First-principles data

* In2S3 [R3m, No. 160]: r²SCAN density 4.37 g/cm3, energy relative to the most stable decomposition products 23 meV/atom, cohesive energy per atom 3.48 eV/atom; vs experiment: In2S3 (I41/amd): density 4.63 g/cm³, cohesive energy 3.45 eV per atom (heats of formation)
* Cd2ZnS2Se [R3, No. 146], neutral sulfur vacancy (V(S)) (next to 2 Cd and 2 Zn), 48-atom supercell, referenced to the pure elements: GGA-PBEsol energy of formation 2.70 eV
* Mg6PdPt5 [Cmmm, No. 65]: r²SCAN spectral width of the hyperbolic regime 0.00 eV, average interband ε₂ between 800 and 2500 nm 22
* ordered In2Se0.5S0.5 [R-3m, No. 166], at p = 4 GPa: SevenNet-0 (machine-learned potential) mean atomic volume 24.2 Å^3/atom
* Sr2AgHgBi2 [P3m1, No. 156], superlattice, 1/1 stacking: HSE06 mean atomic volume 31.6 Å^3/atom
* ordered CaPtAs0.5P0.5 [Pmc2_1, No. 26]: r²SCAN density 7.76 g/cm3
* Ca2Pd3Sb4 [I4/mmm]: r²SCAN density 6.96 g/cm3
* pyrochlore Lu2Sn2O7: r²SCAN shear modulus of elasticity 105 GPa, modulus of elasticity 267 GPa
* MnC5O5I [Cmcm, No. 63]: r2SCAN+U+rVV10 calculated lowest direct bandgap 3.01 eV, calculated fundamental gap including spin–orbit effects 2.70 eV, calculated SOC-corrected minimum direct gap 2.77 eV
* Ba2Pd3Ga [Cmcm, No. 63]: r²SCAN unscreened Drude ħω_p 2.77 eV, lowest of the three principal unscreened plasma energies 1.22 eV, position of the lowest plasmon resonance 8.87 eV, absorptance averaged over the solar spectrum in the opaque limit 50 %, visible light transmission (VLT) through a 10 nm film 31 %, spectral width of the hyperbolic regime 0.21 eV
* Ba2RhCu [P6_3/mmc, No. 194]: r2SCAN+rVV10 electronic DOS at the Fermi energy 0.31 per eV per atom
* MgOsO4 [P2/c]: optB86b-vdW (remark: doubtful: it includes the strain energy of another functional's geometry) ΔEf -1.72 eV/atom
* RbTlSiSe3 [C2/m]: r2SCAN+rVV10 calculated SOC-corrected minimum direct gap 2.41 eV
* G-phase Nb6Ni16Ge7: r²SCAN ratio of absorption cross-section to particle volume for a small sphere suspended in water at wavelengths of 400 to 700 nm 13 μm²/μm³, ratio of absorption cross-section to particle volume for a small sphere suspended in water at wavelengths of 700 to 1350 nm 4.3 μm²/μm³
* amorphous Se-S-P (13 at.% S and 10 at.% P, balance Se): r²SCAN (remark: a learned potential made the glass) static dielectric constant 8.590
* TiNi15Cu14H16 [P4], (001) surface: r²SCAN (remark: on the TiNi4H5 side of (001), next to Ni) r2SCAN activation energy for H2 dissociation from the gas phase 0.14 eV, r2SCAN activation energy for dissociation of adsorbed H2 0.42 eV, ETS for H2 dissociation in r2SCAN 0.14 eV
* FrNbBr6 [C2/c, No. 15]: r2SCAN+rVV10 average Bader volume per Fr atom 40.6 Å³, average Bader volume per Nb atom 12.1 Å³, average Bader volume per Br atom 35.4 Å³
* NaAc2FeO6 [Fm-3m]: r2SCAN+rVV10 (remark: not the ground state) net magnetic moment μ 0.30 μ_B/atom
* Ta2Ge [I4/mcm, No. 140]: r²SCAN plasma frequency 3.8 eV, ⟨v_F²⟩^(1/2) 0.40 ×10⁶ m/s, logarithmic average phonon frequency ω_log 12 meV, root-mean-square phonon energy ħω_2 weighted by electron–phonon coupling 15 meV, product λ⟨ω²⟩ of electron-phonon coupling strength and mean-square phonon energy 150 meV², energy below which phonons contribute 50% of the EPC constant λ 12 meV
* MnAu6Zn8 [R-3, No. 148]: r²SCAN shear modulus of elasticity 22.1 GPa, modulus of elasticity 62.2 GPa, Poisson's ratio ν 0.40, density 11.2 g/cm3, K 108 GPa, universal anisotropy index (5G_V/GR + KV/KR − 6) 1.3
* Lu2InS [R-3m, No. 166]: PET-OMat-S (machine-learned potential) mean atomic volume 23.3 Å^3/atom
* NaAlOSe [Pmc21]: HSE06 calculated electronic band gap 4.00 eV
* Cu3POSe3 [Cm], (001) surface, ending in half a plane of Cu over 2 Se, from the bulk band edges: r²SCAN surface EA 3.84 eV
* LuBiO3 [R3c, No. 161], electron transport: HSE06 + spin-orbit coupling largest ratio of power factor to scattering time at 300 K 9.5 ×10¹⁰ W/(m K² s), largest ratio of power factor to scattering time at 600 K 24 ×10¹⁰ W/(m K² s), largest ratio of power factor to scattering time at 900 K 33 ×10¹⁰ W/(m K² s)
* CaF2(110) (Fm-3m)/MoS2 monolayer stack: r2SCAN+rVV10 (remark: this method missed its lab check) total (electronic + ionic) dielectric constant of the film's bulk phase along the interface normal 7.05, bulk-crystal electronic permittivity of the film material in the film's out-of-plane direction 2.20
* LaMgPtGe2 [I-4m2], (103) surface, ending in half a plane of Mg over Ge: r²SCAN workfunction 3.46 eV
* MgGe(BO3)2 [R-3, No. 148]: r²SCAN stiffness coefficient c11 418 GPa, stiffness coefficient c12 112 GPa, stiffness coefficient c13 71.3 GPa, stiffness coefficient c33 236 GPa, stiffness coefficient c44 75.3 GPa, stiffness coefficient c14 19.6 GPa
* MgAg2SiTe4 [I-42m, No. 121], -2% equibiaxial strain in (100): GGA-PBEsol wavenumber of the lowest-lying optical phonon at the Brillouin zone centre (negative if imaginary) 22.26 cm⁻¹
* Sr3MoN4 [C2/c]: HSE06 calculated electronic band gap 3.01 eV
* TiPd2In2 [Pmmn, No. 59]: r²SCAN spectral width of the hyperbolic regime 0.03 eV, average interband ε₂ between 800 and 2500 nm 35
* La2TiP2N6 [R-3m, No. 166]: r²SCAN P 3p PDOS per atom integrated over occupied states 1.6, P 3p-band center vs. VBM (occupied states) -6.03 eV, N 2p PDOS per atom integrated over occupied states 4.2, N 2p-band center vs. VBM (occupied states) -3.52 eV
* monolayer PtTeS stacked on monolayer WSeS: r2SCAN+rVV10 interlayer adhesion energy 16.4 meV/Å², vertical distance between the layers 3.32 Å, interface dipole barrier 0.133 eV